Computed values

compound, symmetry, case, theory, remark, εs, measured
6H-ZnS, P63mc, at 4.5 GPa, DFT (r2SCAN), -, 8.0, ZnS (ZnS type) at ambient pressure: static permittivity = 8.3
delafossite YCuO2, R-3m, "+2% strain along the [11-20] axis, no transverse cell relaxation", DFT (PBEsol), -, 11.6, -
rhombohedral ordered In0.2Al0.8P0.2As0.8, R3m, under uniaxial strain of +1.5% in the [0001] direction, DFT (r2SCAN), -, 10.9, -
monoclinic Li5AuO4, C2/m, -, DFT (PBEsol), -, 8.1, -
rocksaline MgMoN2, -, under biaxial strain of +1.5% in the (10-10) plane, DFT (PBEsol), -, 16.1, -
monoclinic Ba2Mg3H10, C2/m, -, DFT (r2SCAN), -, 13.5, -
hexagonal InGaAlAs3, P6_3mc, -, DFT (r2SCAN), doubtful, 12.7, -
scheelite-type barium tungsten oxide, I4_1/a, -, DFT (r2SCAN), -, 8.7, "static permittivity = 8.2 (ceramic, microwave)"